DFT results

TmMoO4F (space group C2/m, #12), O_i center | r²SCAN with HSE06 band edges (remark: further charges may be stable) | emission width at 300 K (hole capture at charge -2): 0.70 eV